DFT results

| compound | space group | method | remark | result |
|---|---|---|---|---|
| KAgZrTeSe₂ | No. 11 | r²SCAN+rVV10 | - | cell volume V (Z = 2) 322.2 Å³ |
| Sc₄C₂SBrCl | No. 186 | r2SCAN | - | conventional cell volume 329.8 Å³; number of formula units Z 2; volume per atom 18.32 Å³ |
| InGa₂As₂Sb | No. 156 | LDA | - | unit cell volume (Z = 1) 154.9 Å³; volume per atom 25.82 Å³ |
| CdSO₄ | No. 63 | r2SCAN | - | unit cell volume 315.8 Å³; number of atoms in the cell 24; volume per atom 13.16 Å³ |
| InAl₂P₃ (indium aluminum phosphide) | No. 156 | PBE | - | unit-cell volume 135.6 Å³; number of atoms in the cell 6 |
| Ca-Rh-Al compound Ca₂RhAl₃ | No. 166 | PBEsol | - | unit-cell volume (hexagonal axes) 346.2 Å³; number of atoms in the cell 18 |
| GeSi₅ | No. 44 | PBEsol | - | unit cell volume (Z = 2) 246.6 Å³ |
| ordered Si₀.₅Ge₀.₅ | No. 1 | Tersoff (force field) | - | cell volume V 156.0 Å³; number of atoms in the cell 8 |
| In₂NP | No. 160 | PET-OMat-S (machine-learned potential) | - | volume of the unit cell (hexagonal axes) 503.2 Å³; number of atoms in the cell 24 |
| Ti3Ga | I4/mmm | r2SCAN | - | volume of the unit cell 131.0 Å³; number of atoms in the cell 8 |
| Na₂ZnGeO₄ | No. 25 | PBE | - | volume of the unit cell 89.04 Å³; number of atoms in the cell 8; volume per atom 11.13 Å³ |
| Sc4RhAu2Ga | R-3m | r2SCAN | - | volume of the unit cell (hexagonal axes) 447.5 Å³; number of atoms in the cell 24 |
| HfW2VN2 | P4mm | LDA | - | unit cell volume 70.21 Å³; number of formula units Z 1; volume per atom 11.70 Å³ |
| SrZnAsH | No. 156 | HSE06 | - | unit cell volume 74.88 Å³; number of atoms in the cell 4 |
| InB2N3 | Fmm2 | r²SCAN+rVV10 | - | conventional cell volume (24 atoms) 259.6 Å³ |
| Ru₂I₅Cl | No. 38 | r²SCAN+rVV10 | - | volume of the unit cell 503.8 Å³; number of formula units Z 2 |
| Fe-Pt-Co compound FePt₂Co | No. 123 | r2SCAN | - | cell volume V (Z = 1) 54.60 Å³ |
| Pb₃SrO₄ (lead strontium oxide) | No. 65 | HSE06 | - | unit cell volume (16 atoms) 281.2 Å³ |
| V₃C (vanadium carbide) | No. 62 | r2SCAN | - | unit cell volume 174.2 Å³; number of atoms in the cell 16 |
| TaAlSi | Fdd2 | HSE12s+SOC | - | unit cell volume 367.1 Å³; number of formula units Z 8 |
| In2GaAlN4 | Fmm2 | PBEsol | doubtful: it relaxed to a cell whose proportions differ from the given one's by over 8% | volume of the unit cell 417.2 Å³; number of atoms in the cell 32; volume per atom 13.04 Å³ |
| Ge3Nb8SiTe16 | P-1 | r²SCAN+rVV10 | - | volume of the conventional unit cell 740.6 Å³; number of formula units Z 1 |
| C₄H₄As₈ | No. 14 | PET-OMAD-S+D3(BJ) (machine-learned potential) | - | volume of the conventional unit cell (Z = 2) 519.9 Å³ |
| InGaAl₄P₂Bi₄ | No. 8 | MS0 | doubtful: the cell isn't fully relaxed | volume of the unit cell 687.4 Å³; number of formula units Z 2 |
| NbWSe₂Te₂ | No. 156 | vdW-DF | - | volume of the conventional unit cell (6 atoms) 162.6 Å³ |
| CaThN2 | R-3m | HSE06 | - | volume of the conventional unit cell (hexagonal axes) 200.5 Å³; number of formula units Z 3 |
| Tl₂Ge₂O₇ | No. 12 | r2SCAN | - | volume of the conventional unit cell (Z = 2) 304.3 Å³ |
| Hf₂Zr₂C (hafnium zirconium carbide) | No. 123 | BEEF-vdW | - | cell volume (Z = 1) 96.78 Å³ |
| PbSi₃C₄ | No. 156 | LAK | - | volume of the unit cell 99.28 Å³; number of atoms in the cell 8 |
| HfTe2 | P63/mmc | HSE06+D3(BJ) | - | unit cell volume (6 atoms) 172.0 Å³; volume per atom 28.67 Å³ |
| Ru-Ir compound Ru₇Ir₃ | No. 187 | LDA | - | unit cell volume (10 atoms) 133.6 Å³ |
| Hf₁₂Sn₃MoO₃₂ (hafnium tin molybdenum oxide) | No. 5 | r2SCAN | - | unit cell volume (Z = 2) 1166 Å³ |